Simulation summary

compound, space group, functional, mass density [g/cm^3], energy above the convex hull of competing phases [meV atom⁻¹], cohesive energy per atom [eV per atom], total DOS at the Fermi energy [per eV per atom]
Sc3ZnC, Imma, DFT-r2SCAN, 3.94, -18, 4.75, 0.85
LaPb7, P4/mmm, DFT-r2SCAN, 10.68, 16, 3.22, 0.52